DFT results

Formula  Space group  Theory  Result
AlNaTe2  I4/mcm, No. 140  r²SCAN+rVV10  volume of the conventional unit cell 458.7 Å³; number of formula units Z 4; volume per atom 28.67 Å³
As4CoNiV2  P-3m1, No. 164  DFT (PBEsol)  volume of the conventional unit cell 114.0 Å³; number of formula units Z 1
Al4CaPt  Cmcm, No. 63  r2SCAN meta-GGA  volume of the conventional unit cell (24 atoms) 449.1 Å³
Zr3Ti3Te4  Amm2  HSE06+D3(BJ)  volume of the conventional unit cell 430.5 Å³; number of formula units Z 2
Fe6Ga6Hf  Immm, No. 71  r2SCAN meta-GGA  volume of the conventional unit cell 359.6 Å³; number of formula units Z 2
Ti6AgGa  P-6m2  DFT (PBEsol)  volume of the conventional unit cell 129.1 Å³; number of atoms in the cell 8; volume per atom 16.14 Å³
IrNi2O5  P-1, No. 2  r²SCAN+U  volume of the conventional unit cell 323.2 Å³; number of formula units Z 4; volume per atom 10.10 Å³
In2Te3 (indium(III) telluride)  I4_1md, No. 109  PET-MAD-S 1.6+D3(BJ) (machine-learned potential)  volume of the conventional unit cell (Z = 4) 797.1 Å³
MoSe7TeW3  P3m1, No. 156  rVV10  volume of the conventional unit cell 263.7 Å³; number of formula units Z 1
Ge2Ni2Ru5Si2  P3m1, No. 156  DFT-LDA  volume of the conventional unit cell (Z = 1) 144.7 Å³
Cu3PS4  Pmn21  revTPSS  volume of the conventional unit cell 274.2 Å³; number of formula units Z 2; volume per atom 17.14 Å³
AlLa2N5W  I4mm, No. 107  r2SCAN meta-GGA  volume of the conventional unit cell (18 atoms) 256.5 Å³
AlCoCuTi  F-43m, No. 216  EAM (force field)  volume of the conventional unit cell 225.5 Å³; number of formula units Z 4
Pb3SSe2  P-3m1  rSCAN  volume of the conventional unit cell (6 atoms) 170.6 Å³
C3GeSn4  P-4m2, No. 115  r2SCAN meta-GGA  volume of the conventional unit cell 150.1 Å³; number of formula units Z 1
AuBiGe  C2, No. 5  r²SCAN+rVV10  volume of the conventional unit cell (12 atoms) 308.2 Å³
Ba2PbHfO6  P4/mmm  r2SCAN meta-GGA  volume of the conventional unit cell 151.2 Å³; number of atoms in the cell 10; volume per atom 15.12 Å³
Os3Ge4As3  I4mm  r2SCAN meta-GGA  volume of the conventional unit cell (40 atoms) 658.0 Å³; volume per atom 16.45 Å³
AsBaNa  F-43m, No. 216  PET-OMat-S+D3(BJ) (machine-learned potential)  volume of the conventional unit cell (12 atoms) 409.5 Å³; volume per atom 34.13 Å³
B3InP2Sb2  C2, No. 5  HSE12  volume of the conventional unit cell 279.5 Å³; number of atoms in the cell 16
Al3Hf2W  R-3m, No. 166  AM05  volume of the conventional unit cell (hexagonal axes, 18 atoms) 308.5 Å³
Lu2ScCo3C6  C2  N12  volume of the conventional unit cell (24 atoms) 257.5 Å³
C7Si  P-4m2, No. 115  LAK  volume of the conventional unit cell 54.56 Å³; number of formula units Z 1
C2GeSi2  R3m, No. 160  DFT-LDA  volume of the conventional unit cell (hexagonal axes) 362.0 Å³; number of atoms in the cell 30